Calculated properties

VS3 in Cmcm, at 1 gigapascals by PBEsol+DMFT -> electronic specific heat coefficient 3.400 mJ/(mol K²)
HfSiSe in P4/nmm by PBEsol -> lowest zone-center optical phonon frequency (negative if imaginary) 96.92 cm⁻¹, coefficient of linear expansion at 300 K averaged over the three principal axes 9.109 ppm/°C, Grüneisen constant γ at 300 K 1.553, CP(T = 300 K) 69.03 J/(mol K), entropy at 298.15 K 85.50 J/(mol K)